First-principles data

Rb2AtI6Br in P1 by an optimally tuned hybrid (PBE-based) → short-range HFX fraction α_SR (tuned) 44.1 %, WF spread Ω for the orbital used to tune the hybrid 2.25 Å²